Computed values

K2Na3TlO4 (Pmc21) was studied in r2SCAN, where its formation energy equals -1.3 eV atom⁻¹.

Within r2SCAN+U, Co$_{6}$LiO$_{7}$ (P1) is found to have a formation energy of -1.3 eV atom⁻¹.

Within LDA, CuPt-ordered GaAs$_{0.5}$Sb$_{0.5}$ (R3m) is found to have a formation energy of -0.2 eV atom⁻¹.

A two-dimensional (2D) nanosheet of Br$_{2}$CrI was studied in PBEsol, where its formation energy equals -0.8 eV atom⁻¹.

Within r2SCAN, OPSmTc (P4/nmm) is found to have a formation energy of -2.1 eV atom⁻¹.

anti-CdI2-type Ag$_{2}$O (spin-unpolarized) was studied in r2SCAN, where its formation energy equals -0.1 eV atom⁻¹. Measurements on Ag2O (cubic, Pn-3m) find a formation enthalpy of -7.2 kcal/mol (298 K).

Within PBE, perovskite MoNaO$_{3}$ is found to have a formation energy of -2.0 eV atom⁻¹.

AlAuGeSe$_{4}$ (Pccm) was studied in r2SCAN, where its formation energy equals -0.5 eV atom⁻¹.

Within PBE, AgAuGe$_{2}$Sr$_{2}$ (P$\bar{6}$m2) is found to have a formation energy of -0.5 eV atom⁻¹.

Within r2SCAN, NaAg4As2 (R-3m) is found to have a formation energy of -0.1 eV atom⁻¹.

Within r2SCAN, Li2GeI4 (Cmcm) (no spin) is found to have a formation energy of -0.9 eV atom⁻¹.

SrBiO2I (I4mm) was studied in HSE06, where its formation energy equals -1.8 eV atom⁻¹.